| Formula | Space group | Method | Result |
|---|---|---|---|
| rhombohedral BaLi₂Mg₂Si₂ | R-3m | DFT-r2SCAN | unscreened plasma frequency 0.68 eV; rms electron group velocity at EF 2.58 ×10⁵ m/s; interconnect figure of merit ρλ 288 ×10⁻¹⁶ Ω m²; minimum unscreened plasma frequency 0.67 eV; plasma frequency along the direction where it is highest 0.69 eV; resistivity × MFP along the best axis 278 ×10⁻¹⁶ Ω m² |
| PdPtAuTe4 | Imma | r2SCAN+rVV10 | unscreened plasma frequency 2.48 eV; rms electron group velocity at EF 4.13 ×10⁵ m/s; interconnect figure of merit ρλ 35.8 ×10⁻¹⁶ Ω m²; minimum unscreened plasma frequency 2.34 eV; plasma frequency along the direction where it is highest 2.58 eV; resistivity × MFP along the best axis 32.6 ×10⁻¹⁶ Ω m² |
| cubic CoGaNiZr | F-43m | DFT-r2SCAN | unscreened plasma frequency 3.32 eV; rms electron group velocity at EF 5.95 ×10⁵ m/s; interconnect figure of merit ρλ 27.6 ×10⁻¹⁶ Ω m²; spin polarization of the current 100 % |
| Y5Ge2O12 | C2/m | DFT-r2SCAN | unscreened plasma frequency 0.91 eV; rms electron group velocity at EF 0.95 ×10⁵ m/s; interconnect figure of merit ρλ 64.5 ×10⁻¹⁶ Ω m²; minimum unscreened plasma frequency 0.64 eV; plasma frequency along the direction where it is highest 1.27 eV; resistivity × MFP along the best axis 39.3 ×10⁻¹⁶ Ω m² |
| Mg4RhIrSn2 | P-6m2 | DFT-r2SCAN | unscreened plasma frequency 4.90 eV; rms electron group velocity at EF 6.87 ×10⁵ m/s; interconnect figure of merit ρλ 15.8 ×10⁻¹⁶ Ω m²; minimum unscreened plasma frequency 2.41 eV; plasma frequency along the direction where it is highest 5.75 eV; resistivity × MFP along the best axis 12.2 ×10⁻¹⁶ Ω m² |
| monoclinic GaPS₂Y₄ | P2/m | DFT-r2SCAN | unscreened plasma frequency 2.57 eV; rms electron group velocity at EF 5.40 ×10⁵ m/s; interconnect figure of merit ρλ 41.1 ×10⁻¹⁶ Ω m²; minimum unscreened plasma frequency 2.50 eV; plasma frequency along the direction where it is highest 2.71 eV; resistivity × MFP along the best axis 39.1 ×10⁻¹⁶ Ω m² |
| hexagonal PSi₂Zr₆ | P-62m | DFT-r2SCAN | unscreened plasma frequency 2.39 eV; rms electron group velocity at EF 4.11 ×10⁵ m/s; interconnect figure of merit ρλ 36.2 ×10⁻¹⁶ Ω m²; minimum unscreened plasma frequency 1.67 eV; plasma frequency along the direction where it is highest 3.39 eV; resistivity × MFP along the best axis 18.3 ×10⁻¹⁶ Ω m² |
| orthorhombic Ca₂NiPd₂ | Immm | DFT-r2SCAN | unscreened plasma frequency 3.30 eV; rms electron group velocity at EF 4.87 ×10⁵ m/s; interconnect figure of merit ρλ 23.4 ×10⁻¹⁶ Ω m²; minimum unscreened plasma frequency 2.84 eV; plasma frequency along the direction where it is highest 3.57 eV; resistivity × MFP along the best axis 19.5 ×10⁻¹⁶ Ω m² |
| monoclinic Sb₅Sc₆Se | C2/m | DFT-r2SCAN | unscreened plasma frequency 3.01 eV; rms electron group velocity at EF 6.05 ×10⁵ m/s; interconnect figure of merit ρλ 33.5 ×10⁻¹⁶ Ω m²; minimum unscreened plasma frequency 2.96 eV; plasma frequency along the direction where it is highest 3.09 eV; resistivity × MFP along the best axis 31.1 ×10⁻¹⁶ Ω m² |
| cubic CuMgNiZn | F-43m | DFT-r2SCAN | unscreened plasma frequency 7.66 eV; rms electron group velocity at EF 8.61 ×10⁵ m/s; interconnect figure of merit ρλ 7.31 ×10⁻¹⁶ Ω m² |
| trigonal As₂CNV₄ | P-3m1 | DFT-r2SCAN | unscreened plasma frequency 3.24 eV; rms electron group velocity at EF 2.73 ×10⁵ m/s; interconnect figure of merit ρλ 13.7 ×10⁻¹⁶ Ω m²; minimum unscreened plasma frequency 3.13 eV; plasma frequency along the direction where it is highest 3.44 eV; resistivity × MFP along the best axis 13.1 ×10⁻¹⁶ Ω m² |
| Sr3Mg2Cu4 | C2/m | DFT-r2SCAN | unscreened plasma frequency 4.04 eV; rms electron group velocity at EF 5.49 ×10⁵ m/s; interconnect figure of merit ρλ 18.2 ×10⁻¹⁶ Ω m²; minimum unscreened plasma frequency 2.65 eV; plasma frequency along the direction where it is highest 4.87 eV; resistivity × MFP along the best axis 13.5 ×10⁻¹⁶ Ω m² |
| Sc2Pd4In3 | P-3m1 | DFT-r2SCAN | unscreened plasma frequency 4.41 eV; rms electron group velocity at EF 5.65 ×10⁵ m/s; interconnect figure of merit ρλ 15.3 ×10⁻¹⁶ Ω m²; minimum unscreened plasma frequency 3.46 eV; plasma frequency along the direction where it is highest 4.81 eV; resistivity × MFP along the best axis 13.0 ×10⁻¹⁶ Ω m² |
| cubic Mn₄TaV | F-43m | DFT-r2SCAN | unscreened plasma frequency 1.71 eV; rms electron group velocity at EF 1.60 ×10⁵ m/s; interconnect figure of merit ρλ 28.6 ×10⁻¹⁶ Ω m² |
| orthorhombic Li₂MgS₄Sb | Imma | DFT-r2SCAN | unscreened plasma frequency 2.43 eV; rms electron group velocity at EF 4.07 ×10⁵ m/s; interconnect figure of merit ρλ 35.5 ×10⁻¹⁶ Ω m²; minimum unscreened plasma frequency 2.32 eV; plasma frequency along the direction where it is highest 2.49 eV; resistivity × MFP along the best axis 34.3 ×10⁻¹⁶ Ω m² |
| trigonal S₃Sc₂Sr | P-3m1 | DFT-r2SCAN | unscreened plasma frequency 3.17 eV; rms electron group velocity at EF 4.44 ×10⁵ m/s; interconnect figure of merit ρλ 24.6 ×10⁻¹⁶ Ω m²; minimum unscreened plasma frequency 1.44 eV; plasma frequency along the direction where it is highest 3.75 eV; resistivity × MFP along the best axis 17.9 ×10⁻¹⁶ Ω m² |
| La6RuIrAu2 | P21/c | DFT-r2SCAN | unscreened plasma frequency 1.80 eV; rms electron group velocity at EF 2.14 ×10⁵ m/s; interconnect figure of merit ρλ 34.9 ×10⁻¹⁶ Ω m²; minimum unscreened plasma frequency 1.76 eV; plasma frequency along the direction where it is highest 1.84 eV; resistivity × MFP along the best axis 33.3 ×10⁻¹⁶ Ω m² |
| monoclinic Ag₉Hf | C2/m | DFT-r2SCAN | unscreened plasma frequency 4.52 eV; rms electron group velocity at EF 6.11 ×10⁵ m/s; interconnect figure of merit ρλ 16.0 ×10⁻¹⁶ Ω m²; minimum unscreened plasma frequency 3.95 eV; plasma frequency along the direction where it is highest 4.87 eV; resistivity × MFP along the best axis 14.4 ×10⁻¹⁶ Ω m² |
| Zr2Ni2Rh4B | I4/mmm | DFT-r2SCAN | unscreened plasma frequency 3.19 eV; rms electron group velocity at EF 3.06 ×10⁵ m/s; interconnect figure of merit ρλ 17.9 ×10⁻¹⁶ Ω m²; minimum unscreened plasma frequency 2.76 eV; plasma frequency along the direction where it is highest 3.38 eV; resistivity × MFP along the best axis 16.0 ×10⁻¹⁶ Ω m² |